DFT results

| Compound | Space group | Functional | Result |
|---|---|---|---|
| KC₂O₄N₅·2H₂O | #1 | r²SCAN+rVV10 | in-plane me* 7.8 m_0; electron density-of-states effective mass 10 m_0; 300 K effective density of conduction-band states NC 8e+20 cm^-3; CB1–CB2 separation 0.38 eV; hole eff. mass 11 m_0; in-plane hole effective mass 8.5 m_0 |
| ZrSnBr₆ | #12 | r²SCAN+rVV10 | in-plane me* 1.0 m_0; electron density-of-states effective mass 3.1 m_0; 300 K effective density of conduction-band states NC 1.4e+20 cm^-3; CB1–CB2 separation 0.13 eV; hole eff. mass 0.47 m_0; in-plane hole effective mass 0.32 m_0 |
| Co₅(TeO₃)₄Cl₂ | #15 | r²SCAN+U+rVV10 | in-plane me* 12 m_0; electron density-of-states effective mass 9.4 m_0; 300 K effective density of conduction-band states NC 7.2e+20 cm^-3; energy offset of the next same-spin conduction band 0.00 eV; hole eff. mass 12 m_0; in-plane hole effective mass 8.6 m_0 |
| BiScCl₆ | #5 | r²SCAN+rVV10 | in-plane me* 22 m_0; electron density-of-states effective mass 22 m_0; 300 K effective density of conduction-band states NC 2.6e+21 cm^-3; CB1–CB2 separation 0.00 eV; hole eff. mass 2.9 m_0; in-plane hole effective mass 2.7 m_0 |
| C10H8N2O6V2Zn | P-1 | r²SCAN+rVV10 | in-plane me* 9.5 m_0; electron density-of-states effective mass 8.2 m_0; 300 K effective density of conduction-band states NC 5.9e+20 cm^-3; CB1–CB2 separation 0.11 eV; hole eff. mass 5.8 m_0; in-plane hole effective mass 3.9 m_0 |
| LaBi₃O₄Br₄ | #38 | r²SCAN+rVV10 | in-plane me* 0.28 m_0; electron density-of-states effective mass 0.33 m_0; 300 K effective density of conduction-band states NC 4.8e+18 cm^-3; CB1–CB2 separation 1.58 eV; hole eff. mass 2.0 m_0; in-plane hole effective mass 1.6 m_0 |
| NaH2PO2 | C2/m | r²SCAN+rVV10 | in-plane me* 1.1 m_0; electron density-of-states effective mass 1.9 m_0; 300 K effective density of conduction-band states NC 6.3e+19 cm^-3; CB1–CB2 separation 0.51 eV; hole eff. mass 7.0 m_0; in-plane hole effective mass 8.2 m_0 |